MgBa4 (space group I4/mmm) / r2SCAN / cell volume: 572.9 Å³ / number of atoms in the cell: 10
PdSe (space group P42/m) / PET-OMat-S (machine-learned potential) / cell volume: 327.9 Å³ / number of atoms in the cell: 16
TiPtGe (space group P42/mmc) / PET-OMat-S (machine-learned potential) / cell volume (6 atoms): 109.7 Å³ / volume per atom: 18.29 Å³
Fe4ThNaSi4 (space group P4/mmm) / r2SCAN / cell volume: 160.1 Å³ / number of atoms in the cell: 10
Ir2Ni6Mn (space group P-1) / r2SCAN / cell volume (Z = 1): 106.4 Å³
AuCo2Th2 (space group Cmmm) / r2SCAN / cell volume: 201.3 Å³ / number of formula units Z: 2
Na6S2Se (space group I4/mmm) / r2SCAN / cell volume (18 atoms): 429.6 Å³
TaN (space group P-62m) / PET-MAD-S 1.6 (machine-learned potential) / cell volume (6 atoms): 68.71 Å³
Mo2Nb (space group Cmme) / LDA / cell volume: 189.6 Å³ / number of atoms in the cell: 12
orthorhombic LaFeO3 (space group Pnma) / vdW-DF3-opt2 / cell volume (Z = 4): 227.4 Å³ / volume per atom: 11.37 Å³
chalcopyrite InCuS2 / PBEsol+D3(BJ) / cell volume: 323.4 Å³ / number of atoms in the cell: 16 / volume per atom: 20.21 Å³
GaAgMg6 (space group I4/mmm) / SevenNet-0 (machine-learned potential) / cell volume (Z = 2): 334.5 Å³